Simulation summary

Calculations on NaZrTcH6 (space group P4/nmm) with r2SCAN yield a conventional cell volume of 169.9 Å³ and a number of formula units Z of 2. With PBEsol, we obtain for Y2SiSe (space group R-3m) a conventional cell volume (hexagonal axes) of 284.9 Å³, a number of atoms in the cell of 12 and a volume per atom of 23.74 Å³. Calculations on VTc (space group Pm-3m) with MACE-MPA-0 (machine-learned potential) yield a conventional cell volume of 27.62 Å³ and a number of formula units Z of 1. With r²SCAN0, we obtain for cubic perovskite cesium calcium tribromide (space group Pm-3m) a conventional cell volume of 185.4 Å³, a number of atoms in the cell of 5 and a volume per atom of 37.08 Å³. With vdW-DF3-opt2, we obtain for Sb2Te2SeS (space group P-1) a conventional cell volume of 353.9 Å³ and a number of atoms in the cell of 12. With PBEsol, we obtain for LaCoC2 (space group Amm2) a conventional cell volume of 105.9 Å³ and a number of atoms in the cell of 8. Calculations on BaPbTa2S6 (space group P4/mmm) with PBEsol yield a conventional cell volume (Z = 1) of 220.1 Å³. With r²SCAN+rVV10, we obtain for zircon-type scandium orthovanadate a conventional cell volume of 279.1 Å³ and a number of atoms in the cell of 24.